Calculated properties

Task: estimate the r²SCAN+rVV10 result for RaMn2As2 [I4/mmm, #139].
Answer: field gradient Vzz (Ra) -11.2 ×10²¹ V/m², field gradient's asymmetry (Ra) 0.00, field gradient Vzz (Mn) 2.24 ×10²¹ V/m², field gradient's asymmetry (Mn) 0.00, quadrupole coupling size (Mn) 17.9 MHz and highest NQR line (Mn) 5.36 MHz

Task: estimate the r²SCAN result for CsCa(CO3)F [P-62m, #189].
Answer: quadrupole coupling size (Ca) 1.19 MHz, highest NQR line (Ca) 0.252 MHz, field gradient Vzz (F) 1.84 ×10²¹ V/m² and field gradient's asymmetry (F) 0.15

Task: estimate the r²SCAN+U result for FeSn(PO4)2 [P21/m].
Answer: calculated band gap 1.7 eV

Q: What does HSE give for TlHg2InBr4 [P1, #1]?
A: The calculated band gap is 2.2 eV.

Q: What does r²SCAN give for Pb3Sn2S4Se [R3m, #160] (+0.8% biaxial strain parallel to (0001))?
A: The energy relative to the unstrained cell is 0.580 meV/atom and the mean in-plane stress, positive in tension is 0.537 GPa.

Q: What does GGA-PBEsol give for FeAuF6 [R-3, #148] (with the lattice vectors of RuAuF6)?
A: The magnetic moment is 0.4 μB per atom.

Task: estimate the r²SCAN result for Zr4CoNiAs2 [Pm, #6].
Answer: field gradient Vzz (Co) -2.47 ×10²¹ V/m², field gradient's asymmetry (Co) 0.82, quadrupole coupling size (Co) 25.1 MHz, highest NQR line (Co) 5.00 MHz, field gradient Vzz (Ni) -2.66 ×10²¹ V/m² and field gradient's asymmetry (Ni) 0.99

Task: estimate the r²SCAN+DMFT at 600 K with J = 0.95 eV and a fixed double counting result for Y6MnTe2 [P-62m, #189] (j: 0.95, double counting: fixed, bands: r2scan, kelvin: 600).
Answer: magnetic ions' share of the states at the poorer edge of the gap by DMFT, taken as 0 if there is no gap or a wide band sets it 0.00 %